{"formula": "Ga4In3Pd4", "sg": "Immm, orthorhombic", "xc": "r2SCAN", "mean Bader charge (Pd) [e]": -0.77, "mean Bader charge (In) [e]": 0.57, "mean Bader charge (Ga) [e]": 0.34}